{"compound": "Fe4SnSb12", "space_group": "Im-3", "method": "r²SCAN", "ΔE_hull [meV atom⁻¹]": 87, "E_coh [eV atom⁻¹]": 3.00, "N(EF) [per eV per atom]": 0.26, "unrenormalised electronic heat capacity coefficient [mJ/(mol K²)]": 10.5, "theoretical density [g/cm^3]": 7.57, "DFT+SOC formation energy [eV atom⁻¹]": 0.088}
{"compound": "ZrIr2In7", "space_group": "I4/mmm", "method": "r²SCAN", "ΔE_hull [meV atom⁻¹]": 29, "E_coh [eV atom⁻¹]": 3.99, "N(EF) [per eV per atom]": 0.30, "unrenormalised electronic heat capacity coefficient [mJ/(mol K²)]": 7.1, "theoretical density [g/cm^3]": 9.78, "DFT+SOC formation energy [eV atom⁻¹]": -0.317}
{"compound": "CrIrO4", "space_group": "P2/c", "method": "r²SCAN+U", "ΔE_hull [meV atom⁻¹]": 63, "N(EF) [per eV per atom]": 0.33, "unrenormalised electronic heat capacity coefficient [mJ/(mol K²)]": 4.68, "theoretical density [g/cm^3]": 8.45, "DFT+SOC formation energy [eV atom⁻¹]": -1.546}
{"compound": "ZrIr3B2", "space_group": "P6/mmm", "method": "r²SCAN", "ΔE_hull [meV atom⁻¹]": 63, "E_coh [eV atom⁻¹]": 7.22, "N(EF) [per eV per atom]": 0.35, "unrenormalised electronic heat capacity coefficient [mJ/(mol K²)]": 4.98, "theoretical density [g/cm^3]": 14.78, "DFT+SOC formation energy [eV atom⁻¹]": -0.625}
{"compound": "Y8SnGe5", "space_group": "I-4", "method": "r²SCAN", "ΔE_hull [meV atom⁻¹]": 12, "E_coh [eV atom⁻¹]": 4.95, "N(EF) [per eV per atom]": 0.07, "unrenormalised electronic heat capacity coefficient [mJ/(mol K²)]": 2.2, "theoretical density [g/cm^3]": 5.57, "DFT+SOC formation energy [eV atom⁻¹]": -0.981}
{"compound": "Ca5PdIn4", "space_group": "P4/mmm", "method": "r²SCAN", "ΔE_hull [meV atom⁻¹]": 40, "E_coh [eV atom⁻¹]": 2.99, "N(EF) [per eV per atom]": 0.47, "unrenormalised electronic heat capacity coefficient [mJ/(mol K²)]": 11.0, "theoretical density [g/cm^3]": 4.75}
{"compound": "HfFe4Si2", "space_group": "Pnnm", "method": "r²SCAN", "ΔE_hull [meV atom⁻¹]": 42, "E_coh [eV atom⁻¹]": 5.28, "N(EF) [per eV per atom]": 0.42, "unrenormalised electronic heat capacity coefficient [mJ/(mol K²)]": 6.93, "theoretical density [g/cm^3]": 8.37, "DFT+SOC formation energy [eV atom⁻¹]": -0.375}
{"compound": "PdPt2Bi2", "space_group": "R-3m", "method": "r²SCAN", "ΔE_hull [meV atom⁻¹]": 14, "E_coh [eV atom⁻¹]": 4.24, "N(EF) [per eV per atom]": 0.38, "unrenormalised electronic heat capacity coefficient [mJ/(mol K²)]": 4.50, "theoretical density [g/cm^3]": 14.21, "DFT+SOC formation energy [eV atom⁻¹]": -0.141}
{"compound": "Mg5TiAu6", "space_group": "Immm", "method": "r²SCAN", "ΔE_hull [meV atom⁻¹]": 22, "E_coh [eV atom⁻¹]": 3.38, "N(EF) [per eV per atom]": 0.42, "unrenormalised electronic heat capacity coefficient [mJ/(mol K²)]": 11.8, "theoretical density [g/cm^3]": 10.7, "DFT+SOC formation energy [eV atom⁻¹]": -0.582}
{"compound": "Y4AuAsTe2", "space_group": "P2/m", "method": "r²SCAN+rVV10", "ΔE_hull [meV atom⁻¹]": 63, "E_coh [eV atom⁻¹]": 5.13, "N(EF) [per eV per atom]": 0.62, "unrenormalised electronic heat capacity coefficient [mJ/(mol K²)]": 11.60, "theoretical density [g/cm^3]": 6.76, "DFT+SOC formation energy [eV atom⁻¹]": -1.483}
{"compound": "La6NiSb2", "space_group": "P-62m", "method": "r²SCAN+rVV10", "ΔE_hull [meV atom⁻¹]": 38, "E_coh [eV atom⁻¹]": 4.74, "N(EF) [per eV per atom]": 0.83, "unrenormalised electronic heat capacity coefficient [mJ/(mol K²)]": 17.55, "theoretical density [g/cm^3]": 6.83, "DFT+SOC formation energy [eV atom⁻¹]": -0.760}
{"compound": "NiRh6Pt5", "space_group": "Immm", "method": "r²SCAN", "ΔE_hull [meV atom⁻¹]": 29, "E_coh [eV atom⁻¹]": 5.50, "N(EF) [per eV per atom]": 1.38, "unrenormalised electronic heat capacity coefficient [mJ/(mol K²)]": 39.0, "theoretical density [g/cm^3]": 16.08, "DFT+SOC formation energy [eV atom⁻¹]": -0.028}
{"compound": "La7C2Bi3", "space_group": "Cmmm", "method": "r²SCAN+rVV10", "ΔE_hull [meV atom⁻¹]": 30, "E_coh [eV atom⁻¹]": 5.14, "N(EF) [per eV per atom]": 0.60, "unrenormalised electronic heat capacity coefficient [mJ/(mol K²)]": 16.9, "theoretical density [g/cm^3]": 7.77, "DFT+SOC formation energy [eV atom⁻¹]": -0.737}
{"compound": "Sr8PdGe2", "space_group": "C2/m", "method": "r²SCAN", "ΔE_hull [meV atom⁻¹]": 107, "E_coh [eV atom⁻¹]": 2.76, "N(EF) [per eV per atom]": 0.44, "unrenormalised electronic heat capacity coefficient [mJ/(mol K²)]": 11.6, "theoretical density [g/cm^3]": 3.91}
{"compound": "Zr2IrP", "space_group": "P2_1/m", "method": "r²SCAN", "ΔE_hull [meV atom⁻¹]": 67, "E_coh [eV atom⁻¹]": 6.67, "N(EF) [per eV per atom]": 0.60, "unrenormalised electronic heat capacity coefficient [mJ/(mol K²)]": 5.68, "theoretical density [g/cm^3]": 9.26, "DFT+SOC formation energy [eV atom⁻¹]": -1.199}
{"compound": "ScCoIn2", "space_group": "Cmcm", "method": "r²SCAN", "ΔE_hull [meV atom⁻¹]": 87, "E_coh [eV atom⁻¹]": 3.65, "N(EF) [per eV per atom]": 0.34, "unrenormalised electronic heat capacity coefficient [mJ/(mol K²)]": 3.24, "theoretical density [g/cm^3]": 7.26}